InAl2GaO6 (space group R3) by MACE-MPA-0+D3(BJ) (machine-learned potential) -> unit cell volume (hexagonal axes) 296.0 Å³, number of formula units Z 3